PbSb2Te4 (R-3m) by r2SCAN+rVV10 -> lowest zone-center optical phonon frequency (negative if imaginary) 33.08 cm⁻¹
interface between a-Ti0.9Sm0.1O1.95 and Si by r2SCAN with hybrid band edges (remark: a learned potential made the glass; this method failed its lab check; 4f levels left out) -> electron injection barrier 0.217 eV, hole injection barrier 3.417 eV